DFT results

* CaAl$_{2}$O(BO$_{3}$)$_{2}$ (R32, rhombohedral): PBEsol formation energy from the elements -2.87 eV atom⁻¹
* Zr$_{3}$C$_{2}$N (P6$_{3}$/mmc, hexagonal): r²SCAN formation energy from the elements -1.25 eV atom⁻¹
* KAlTe2 (I-42d): HSE06 formation energy from the elements -0.91 eV atom⁻¹
* Mn3AsSe2 (Immm): r²SCAN formation energy from the elements -0.67 eV atom⁻¹